Calculated properties

Q: What does r2SCAN give for Ni1 Si2 Ti2 (space group C2/m, monoclinic)?
A: The magnetic moment is 0.00 μB/formula unit.

Q: What does r²SCAN+rVV10 give for Fe1 I1 Mn1 Se2 (space group P2, monoclinic)?
A: The net magnetic moment is 0.00 μB/formula unit.

Q: What does LDA give for caesium hexachlororuthenate(IV) (space group Fm-3m, cubic) (remark: other calculations of this phase find no net moment)?
A: The total spin moment is 2.00 μB/formula unit.

Task: estimate the r2SCAN result for Li1 Sc1 Tl1 (space group P6₃/mmc, hexagonal).
Answer: magnetic moment 0.08 μB per formula unit

Q: What does r²SCAN+rVV10 give for C2 I2 O2 Re1 (space group R-3, rhombohedral)?
A: The total magnetic moment per formula unit is 0.00 μB.

Q: What does optB86b-vdW give for Bi2 Pb3 Pd1 (space group P4/nmm, tetragonal)?
A: The net magnetisation per formula unit is 0.00 Bohr magnetons.

Task: estimate the HSE06 result for Cs2 Hf2 K1 Mo2 N8 Rb1 (space group P2₁, monoclinic).
Answer: magnetic moment per formula unit 0.00 μB

Task: estimate the r2SCAN result for Ba2ClF3 (space group P4/nmm).
Answer: total magnetic moment 0.00 μB/formula unit

Q: What does r2SCAN give for Ag2 Ca1 Hf1 O4 (space group P4₂/nnm, tetragonal)?
A: The magnetic moment is 0.00 μB per formula unit.

Q: What does PBE give for MnAlSi (space group Fdd2)?
A: The magnetic moment per formula unit is 0.00 μB.

Q: What does LAK give for trippkeite (copper(II) metaarsenite)?
A: The net magnetisation is 1.00 μB per formula unit.

Task: estimate the PBEsol+U result for Fe1 Nb1 O6 Pb1 Sr1 (space group F-43m, cubic) (remark: not the ground state).
Answer: total spin moment 4.97 μB per formula unit

Q: What does PBE+U give for B6 Eu1 Ir12 (space group R-3m, rhombohedral) (remark: another spin order may be lower)?
A: The magnetic moment per formula unit is 6.82 μB.

Task: estimate the SCAN+rVV10 result for Co1 Cr1 F6 (space group R-3, rhombohedral).
Answer: total magnetic moment 1.00 μB per formula unit

Q: What does optPBE-vdW give for Hf2CrN (space group P63/mmc) (remark: not the ground state)?
A: The magnetic moment per formula unit is 2.08 μB.

Q: What does HSE06 give for mercury(I) molybdate (space group C2/c, monoclinic)?
A: The magnetic moment is 0.00 μB per formula unit.